Calculated properties

| Crystal | Space group | System | expt. | Method | Remark | Result |
|---|---|---|---|---|---|---|
| CsC$_{2}$N$_{5}$ | C2/c | hole transport | - | r2SCAN with spin–orbit coupling | The holes are so heavy that they may hop rather than move in bands, which the calculation assumes | thermoelectric power (TEP) at 900 K with doping of 1e+18 per cubic centimetre 818 uV/K; thermoelectric power (TEP) at 900 K with doping of 1e+19 per cubic centimetre 619 uV/K; thermoelectric power (TEP) at 900 K with doping of 1e+20 per cubic centimetre 421 uV/K; thermoelectric power (TEP) at 900 K with doping of 1e+21 per cubic centimetre 221 uV/K |
| Ba-La-Zn compound BaLaZn$_{4}$ | P6/mmm | - | - | r2SCAN meta-GGA | - | DOS at E$_{F}$ 0.96 per eV per atom |
| Zr-Be compound Zr$_{2}$Be$_{17}$ | R$\bar{3}$m | - | density = 3.1 g/cm³ | r2SCAN meta-GGA | - | density ρ 3.12 g/cc; formation energy with respect to competing phases -26 meV/atom; cohesive energy 4.25 eV atom⁻¹; electronic density of states at the Fermi level N(E$_{F}$) 0.16 per eV per atom |
| GaN (gallium nitride) | - | B–Cd defect pair (B$_{Ga}$–Cd$_{Ga}$) | - | HSE06 hybrid DFT | - | E$_{b}$ (energy cost of separating the pair) for B$_{Ga}^{1+}$ + Cd$_{Ga}^{0}$ → (B$_{Ga}$–Cd$_{Ga}$)$^{1+}$ 0.36 eV; E$_{b}$ (energy cost of separating the pair) for B$_{Ga}^{0}$ + Cd$_{Ga}^{0}$ → (B$_{Ga}$–Cd$_{Ga}$)$^{0}$ 0.37 eV; E$_{b}$ (energy cost of separating the pair) for B$_{Ga}^{0}$ + Cd$_{Ga}^{1-}$ → (B$_{Ga}$–Cd$_{Ga}$)$^{1-}$ 0.24 eV |
| C$_{34}$H$_{30}$N$_{2}$NiO$_{12}$ | P$\bar{1}$ | - | - | r2SCAN+rVV10 shifted to the HSE06 gap | - | index of refraction at 589 nm for light polarized 45° from the c-axis 1.69; index of refraction at 25° to the b-axis for a wavelength of 589 nm 1.87; index of refraction at 589 nm along a principal axis tilted 24° from a 1.96 |
| Ti-Al compound TiAl$_{5}$ | C2/m | - | - | r2SCAN meta-GGA | - | ΔH$_{f}$ -0.16 eV atom⁻¹ |
| Mg2Hg3Zn2Se7 | R3m | - | - | r2SCAN meta-GGA | - | ΔH$_{f}$ -0.74 eV atom⁻¹ |
| LiLaZn$_{2}$H$_{8}$ (lithium lanthanum zinc hydride) | P$\bar{3}$ | - | - | r2SCAN meta-GGA | - | E_above_hull 41 meV/atom; cohesive energy 2.54 eV atom⁻¹; density ρ 3.60 g/cc |
| TlZn$_{2}$RhSe$_{4}$ (thallium zinc rhodium selenide) | P$\bar{3}$m1 | - | - | HSE06 hybrid DFT | - | ΔH$_{f}$ -0.69 eV atom⁻¹ |
| Hf-Mn-Pt compound Hf$_{3}$Mn$_{2}$Pt | P4/mmm | - | - | r2SCAN meta-GGA | - | cell volume per atom 16.4 Å^3/atom |
| BaZnPF | P4/nmm | Al atom occupying a Zn lattice site (Al$_{Zn}$), in the growth that favours it most | - | r2SCAN with HSE06 band edges | further charges may be stable | formation energy E$_{f}$ of the defect with charge +1 for a Fermi level at the top of the valence band -0.99 eV; formation energy E$_{f}$ of the defect with charge 0 for a Fermi level at the top of the valence band 0.22 eV |
| SrBi$_{2}$O$_{6}$ (strontium bismuth oxide) | P$\bar{3}$1m | - | - | rMGGAC | - | calculated min. direct gap 2.406 eV |